Computed values

PBE+D3 run on Ru2Si2U (I4/mmm) finished: m_spin(U) = 1.72 Bohr magnetons; vs experiment: ordered moment 0.03 μB (for U, low temperature ordered moment)